Computed values

intermetallic V₃Mn₂Co (space group P4/mmm, tetragonal) by SevenNet-0 (machine-learned potential) => C44 29.89 GPa, ν_VRH 0.421, speed of sound (longitudinal, polycrystalline) 5.826 km s⁻¹, transverse elastic wave velocity in the polycrystal 2.147 km s⁻¹, elastic Debye temperature θ_D 317.0 K